Computed values

Calculations on Ti2Se3Te (space group P-6m2, No. 187) with r2SCAN+D3(BJ) yield a cell volume V of 279.8 Å³, a number of formula units Z of 2 and a volume per atom of 23.32 Å³.